Simulation summary

Formula	Space group	Functional	Result
LiBi2O3(IO3)	R3	r²SCAN+rVV10	unit cell volume (hexagonal axes) 482.4 Å³; number of formula units Z 3
VSrNO₂	Ima2	DFT (PBEsol)	conventional cell volume 229.3 Å³; number of formula units Z 4; volume per atom 11.46 Å³
anatase TiO₂	I4₁/amd	MACE-MPA-0+D3(BJ) (machine-learned potential)	unit-cell volume (Z = 4) 139.0 Å³; volume per atom 11.59 Å³
Al₃InZn₂O₈	R3̄m	SevenNet-0 (machine-learned potential)	volume of the conventional unit cell (hexagonal axes) 446.4 Å³; number of atoms in the cell 42
alpha-InCuSe₂	-	DFT (r2SCAN)	volume of the conventional unit cell (16 atoms) 393.0 Å³; volume per atom 24.56 Å³
C₈H₆N₂O₂S₄	P1̄	PET-OMAD-S+D3(BJ) (machine-learned potential)	conventional cell volume (Z = 1) 252.1 Å³; volume per atom 11.46 Å³
Sn₂In₄CdCa	P4/mmm	DFT (r2SCAN)	unit cell volume 209.8 Å³; number of formula units Z 1
ScSb₃Te₆	P2₁/m	HSE06+D3	conventional cell volume (Z = 2) 594.2 Å³
WSeTe	C2/m	r²SCAN+rVV10	volume of the unit cell 287.5 Å³; number of formula units Z 4; volume per atom 23.96 Å³
Cu₂CoVZr₂	C2/m	PET-OMat-S (machine-learned potential)	unit cell volume 181.2 Å³; number of atoms in the cell 12; volume per atom 15.10 Å³
SnMgAs₂	Pna2₁	DFT-LDA	cell volume 431.4 Å³; number of atoms in the cell 16
NbLiSe₂	P6₃/mmc	HSE06+D3	volume of the conventional unit cell (Z = 2) 133.5 Å³; volume per atom 16.69 Å³
PtPd₃Ti₄Ge₄	P4̄3m	DFT (r2SCAN)	unit-cell volume 208.0 Å³; number of atoms in the cell 12
LiVPO₄F₂	P1̄	r²SCAN+U	cell volume V (18 atoms) 259.6 Å³
OsLiAs	P4/nmm	DFT (r2SCAN)	cell volume V 99.12 Å³; number of formula units Z 2; volume per atom 16.52 Å³
Li₅SiN₃	C222₁	DFT (r2SCAN)	cell volume V (Z = 4) 307.4 Å³
Ni₄CoPd₄	I4/mmm	SevenNet-0 (machine-learned potential)	volume of the unit cell 233.7 Å³; number of formula units Z 2
Co₅Hf	Cmmm	PET-OMat-S (machine-learned potential)	cell volume 146.8 Å³; number of formula units Z 2
Ti₂Cs₂Te₃Se	P1	SevenNet-0 (machine-learned potential)	volume of the conventional unit cell 338.5 Å³; number of formula units Z 1
beta-BiI	-	optB88-vdW	unit-cell volume (16 atoms) 662.4 Å³
Mo2O2Br3Cl5	P1	r²SCAN+rVV10	conventional cell volume 290.0 Å³; number of formula units Z 1
Sn2GeSi	P-6m2	SevenNet-l3i5 (machine-learned potential)	unit cell volume 228.2 Å³; number of atoms in the cell 8
CaBaLiRbH₆	F4̄3m	DFT (r2SCAN)	cell volume V 621.6 Å³; number of atoms in the cell 40
Zr₂NCl₂	P3̄m1	DFT (PBE)	volume of the unit cell 101.0 Å³; number of atoms in the cell 5
Co₄Ca₃Si₄	I4̄3m	DFT (r2SCAN)	unit cell volume (Z = 2) 355.7 Å³; volume per atom 16.17 Å³
B2 NiTi	Pm-3m	DFT (PBEsol)	volume of the conventional unit cell (2 atoms) 26.17 Å³
Nb₂LaKO₆	C2/m	DFT (r2SCAN)	unit cell volume (20 atoms) 360.9 Å³; volume per atom 18.04 Å³
TiAg₄S₄	I4̄2m	DFT (r2SCAN)	unit cell volume (18 atoms) 391.4 Å³
Al₂Ni₂Y	I4/mmm	PET-OMat-S (machine-learned potential)	cell volume 163.9 Å³; number of formula units Z 2; volume per atom 16.39 Å³
AlGa₅N₆	Cm	PET-OMAD-S (machine-learned potential)	conventional cell volume (24 atoms) 269.5 Å³
YTeCl	P4/nmm	MS2	conventional cell volume (Z = 2) 150.9 Å³; volume per atom 25.15 Å³
Pt₇IrTi₈Ge₈	Imm2	DFT (r2SCAN)	unit cell volume (48 atoms) 829.0 Å³; volume per atom 17.27 Å³